Simulation summary

| Formula | Space group | Theory | Result |
|---|---|---|---|
| MgSe4Tl2 | R-3m | r2SCAN+D3(BJ) | density 6.316 g cm⁻³; mean NN distance 2.632 Å; unit-cell edge length a 4.127 Å; cell parameter along the c axis 40.04 Å; mean distance d_avg of the 4 nearest atoms from the Tl site 2.674 Å |
| AlNY3 | Pm-3m | DFT-PBEsol | density 4.857 g cm⁻³; mean NN distance 2.556 Å; unit-cell edge length a 4.721 Å; mean distance d_avg of the 12 nearest atoms from the Al site 3.338 Å |
| KO6TeV | P-31c | DFT (r2SCAN) | density 3.88 g cm⁻³; energy above the lowest-energy combination of other phases 53 meV per atom; cohesive energy Ec 4.57 eV atom⁻¹ |
| Ta5SiSb2 | I4/mcm | r2SCAN+rVV10 | density 13.87 g cm⁻³; energy above the lowest-energy combination of other phases 108 meV per atom; cohesive energy Ec 6.77 eV atom⁻¹; DOS at the Fermi level 0.43 per eV per atom |